Simulation summary

We ran DFT-r2SCAN on tetragonal Pt5GaSn [P4/mmm] and found that its formation energy is -0.42 eV per atom. We ran DFT-r2SCAN on tetragonal FePd9In2 [P4/mmm] and found that its nearest neighbours (Fe–Pd) is 2.70 Å, its nearest neighbours (Pd–Pd) is 2.70 Å and its nearest neighbours (Pd–In) is 2.81 Å. We ran DFT-r2SCAN on a Sn_V center in a sheet of VTe4 (1 of 4 replaced) and found that its lattice constant a is 6.387 Å, its height between the outermost atoms is 3.568 Å, its mean distance from the doped site to its 8 nearest neighbours is 3.193 Å and its change in area per atom is 2.798 %. We ran r2SCAN+rVV10 on a Ta_Hf^{0} center (next to 6 Te) in trigonal Hf2TaSe3Te3 [P3m1] (supercell size: 36 atoms, reference: pure elements) (remark: doubtful: it includes the strain energy of another functional's geometry) and found that its formation energy is 1.58 eV. We ran r2SCAN+rVV10 on rhombohedral RuHg3Sn [R-3m] and found that its shear modulus is 47 GPa and its Young's modulus is 121 GPa. We ran DFT (LDA) on MgMn2Al5 [I4/mmm] and found that its density of states within about 0.4 eV of the Fermi level is 0.596 states/eV per atom and its largest spin moment on one atom is 1.932 μB. We ran r2SCAN+rVV10 on tetragonal Al2AmTe4 [P4/nbm] and found that its electrons per atom (filled shells, Te 5p) is 4.4 and its band centre from the valence band top (filled shells, Te 5p) is -3.36 eV. We ran TPSSh on marcasite-type FeSe2 [Pnnm] (at 2 GPa) and found that its calculated band gap is 1.37 eV. In the lab, FeSe2 (Pnnm) at ambient pressure shows a band gap of 0.9 eV.